First-principles data

[r2SCAN+D3(BJ)] Sn₃STe₂Se₃ [P1, No. 1] (remark: doubtful: it relaxed to a cell whose proportions differ from the given one's by over 8%): conventional cell volume (9 atoms) = 252.5 Å³
[r2SCAN meta-GGA] Ir₂CuZn₃ [Cmmm, No. 65]: unit cell volume (12 atoms) = 159.0 Å³, volume per atom = 13.25 Å³